First-principles data

We ran r2SCAN+D3(BJ) on triclinic C₂₈H₂₄N₂O₄S₄ [P1̄] (0.5 GPa) and found that its longest center-to-vertex distance in the C coordination polyhedron is 1.482 Å and its ΔV/V is -3.476 %. When triclinic C₈H₆Br₄ [P1̄] is calculated with HSE06+D3, the longest center-to-vertex distance in the C coordination polyhedron is 1.483 Å.